Simulation summary

r2SCAN meta-GGA gives Sr2Mn3Sb2O2 (space group I4/mmm) (for T = 300 K) (remark: metallic, and in good metals electrons carry most of the heat; the lattice part leaves out scattering by electrons, so may be too high) a lattice thermal conductivity along the a axis within a single 100 nm grain of 3.0 W/mK, a lattice contribution to the thermal conductivity along b within one grain of size 100 nm of 3.0 W/mK and a c-axis κph within one 100 nm crystallite of 1.2 W/mK.
r2SCAN meta-GGA predicts that TlVPS5 (space group C2/m) has a m*h,b of 0.93 m_0, a hole effective mass mh* at 19° from the (001) normal of 5.5 m_0 and a hole effective mass at 19° from the a axis of 16 m_0.